Calculated properties

AsBInP (Pmm2, no. 25) was studied in WC, where its N(E) within ~0.2 eV of E$_F$ equals 0.067 states/eV per atom.
Within HSE06, WRu3N4 (Cmm2) is found to have a N(E) within ~0.2 eV of E$_F$ of 0.212 states/eV per atom.
Within HSE06+D3(BJ), 2H-NbSe2 (P63/mmc) (+3% uniaxial strain along [1-100]) is found to have a N(E) within ~0.2 eV of E$_F$ of 0.741 states/eV per atom, a ΔE vs. the undeformed cell of 7.909 meV/atom and a σ (uniaxial, tension positive) of 4.423 GPa.
Within HSE06, AlGa$_2$P$_3$ (F222, no. 22) is found to have a N(E) within ~0.2 eV of E$_F$ of 0.278 states/eV per atom.